With DFT-PBEsol, we obtain for Hf2Nb2In [P4/nmm] a volume of the unit cell of 197.7 Å³ and a number of formula units Z of 2.
With DFT-PBE, we obtain for Np2AsPo [R-3m] a volume of the unit cell (hexagonal axes) of 697.7 Å³ and a number of atoms in the cell of 24.
Calculations on Al2SeS [P3m1] with DFT (LDA) yield a conventional cell volume of 178.1 Å³ and a number of atoms in the cell of 8.
Calculations on wurtzite indium monoantimonide with DFT-PBE yield a cell volume (4 atoms) of 146.0 Å³.
Calculations on TaNb6C [Cm] with r²SCAN+rVV10 yield a unit cell volume (16 atoms) of 263.5 Å³ and a volume per atom of 16.47 Å³.
With revTPSS, we obtain for ZrTaNb2 [Fm-3m] a unit-cell volume (Z = 4) of 300.4 Å³ and a volume per atom of 18.78 Å³.
Calculations on CdRh2In [Fm-3m] with DFT (r2SCAN) yield a unit cell volume (16 atoms) of 260.5 Å³ and a volume per atom of 16.28 Å³.
With DFT (r2SCAN), we obtain for CuMnCrO4 [Imma] a unit cell volume (28 atoms) of 282.5 Å³ and a volume per atom of 10.09 Å³.